DFT results

r2SCAN meta-GGA run on orthorhombic In2Au3Ba8 in Cmmm, #65 finished: Im ε_inter at ħω = 3 eV = 5.0, Im ε_inter at ħω = 5 eV = 4.4
r2SCAN meta-GGA run on RhPt4 in I4/m finished: Im ε_inter at ħω = 0.5 eV = 145, Im ε_inter at ħω = 0.75 eV = 71, Im ε_inter at ħω = 1 eV = 53, Im ε_inter at ħω = 1.25 eV = 41, Im ε_inter at ħω = 1.5 eV = 34, Im ε_inter at ħω = 2 eV = 24
r2SCAN meta-GGA run on orthorhombic PdNiGe2 in Pmc21, #26 finished: Im ε_inter at ħω = 0.5 eV = 61, Im ε_inter at ħω = 0.75 eV = 33, Im ε_inter at ħω = 1 eV = 26, Im ε_inter at ħω = 1.25 eV = 25, Im ε_inter at ħω = 1.5 eV = 23, Im ε_inter at ħω = 2 eV = 24
r2SCAN meta-GGA run on rhombohedral Zn2AuMg4Ba in R-3m, #166 finished: Im ε_inter at ħω = 3 eV = 6.6, Im ε_inter at ħω = 5 eV = 2.2
r2SCAN meta-GGA run on trigonal GaAu6Ba2 in P-3m1, #164 finished: Im ε_inter at ħω = 0.5 eV = 47, Im ε_inter at ħω = 0.75 eV = 39, Im ε_inter at ħω = 1 eV = 30, Im ε_inter at ħω = 1.25 eV = 26, Im ε_inter at ħω = 1.5 eV = 20, Im ε_inter at ħω = 2 eV = 18
r2SCAN meta-GGA run on monoclinic IrMg3Y in P21/m, #11 finished: Im ε_inter at ħω = 3 eV = 10, Im ε_inter at ħω = 5 eV = 5.1
r²SCAN+rVV10 run on monoclinic PtTe5 in C2/m, #12 finished: Im ε_inter at ħω = 3 eV = 7.2, Im ε_inter at ħω = 5 eV = 4.4
r2SCAN meta-GGA run on orthorhombic Zn2PdCaGe in Imm2, #44 finished: Im ε_inter at ħω = 3 eV = 7.5, Im ε_inter at ħω = 5 eV = 6.4
r²SCAN+rVV10 run on trigonal ZnLaSb in P3m1, #156 finished: Im ε_inter at ħω = 3 eV = 14, Im ε_inter at ħω = 5 eV = 10
r²SCAN+rVV10 run on tetragonal BiCa4As2 in I-42d, #122 finished: Im ε_inter at ħω = 0.5 eV = 40, Im ε_inter at ħω = 0.75 eV = 14, Im ε_inter at ħω = 1 eV = 6.6, Im ε_inter at ħω = 1.25 eV = 4.8, Im ε_inter at ħω = 1.5 eV = 2.5, Im ε_inter at ħω = 2 eV = 0.44
r2SCAN meta-GGA run on monoclinic Rh3NiB2 in C2/m, #12 finished: Im ε_inter at ħω = 0.5 eV = 79, Im ε_inter at ħω = 0.75 eV = 53, Im ε_inter at ħω = 1 eV = 42, Im ε_inter at ħω = 1.25 eV = 34, Im ε_inter at ħω = 1.5 eV = 27, Im ε_inter at ħω = 2 eV = 17
r2SCAN meta-GGA run on orthorhombic In6Au2Pt in Immm, #71 finished: Im ε_inter at ħω = 3 eV = 9.4, Im ε_inter at ħω = 5 eV = 4.4
r2SCAN meta-GGA run on orthorhombic ordered TaW0.25Mo0.75 in Pmmm, #47 finished: Im ε_inter at ħω = 3 eV = 19, Im ε_inter at ħω = 5 eV = 19
r2SCAN meta-GGA run on orthorhombic AlGaAuZr in Pmmm, #47 finished: Im ε_inter at ħω = 3 eV = 17, Im ε_inter at ħω = 5 eV = 12
r2SCAN meta-GGA run on tetragonal Cu4RuSc5 in P4/mmm, #123 finished: Im ε_inter at ħω = 3 eV = 8.2, Im ε_inter at ħω = 5 eV = 8.4
r2SCAN meta-GGA run on HfNbNiGe2 in C2/m finished: Im ε_inter at ħω = 0.5 eV = 47, Im ε_inter at ħω = 0.75 eV = 31, Im ε_inter at ħω = 1 eV = 28, Im ε_inter at ħω = 1.25 eV = 27, Im ε_inter at ħω = 1.5 eV = 24, Im ε_inter at ħω = 2 eV = 21